Computed values

Crystal  Symmetry  Theory  Result
NbCrCo2  Fm-3m  r2SCAN meta-GGA  unit-cell volume (16 atoms) 210.9 Å³; volume per atom 13.18 Å³
MgZr₃O  Cmcm  PET-MAD-S 1.6 (machine-learned potential)  volume of the conventional unit cell (Z = 4) 369.7 Å³; volume per atom 18.49 Å³
Co2AlPb2  P-3m1  DFT-LDA  unit cell volume 90.83 Å³; number of formula units Z 1
SnO (tin(II) oxide)  Pbca  HSE06 hybrid DFT  unit cell volume 338.6 Å³; number of atoms in the cell 16
HfVB₃  Cmcm  r2SCAN meta-GGA  cell volume V (Z = 4) 192.0 Å³
Nd₂O₃ (neodymium sesquioxide)  Ia3̄  r2SCAN meta-GGA  conventional cell volume 1382 Å³; number of atoms in the cell 80
InGa₂N₃  I4̄m2  GGA-PBE  unit cell volume 157.2 Å³; number of atoms in the cell 12
YLu₂Ni₃In₃  Amm2  r2SCAN meta-GGA  cell volume (Z = 2) 349.0 Å³
Ga₄Te  I4/m  GGA-PBEsol  volume of the conventional unit cell 206.6 Å³; number of formula units Z 2; volume per atom 20.66 Å³
tistarite (dititanium trioxide)  -  BLYP  conventional cell volume (hexagonal axes, 30 atoms) 325.9 Å³; volume per atom 10.86 Å³
Cd₂Hg₂ZnTe₅  R3m  GGA-PBEsol  unit cell volume (hexagonal axes) 991.0 Å³; number of formula units Z 3; volume per atom 33.03 Å³
Ce₂AtBr₅  Pm  r2SCAN+U  unit-cell volume (8 atoms) 281.8 Å³; volume per atom 35.23 Å³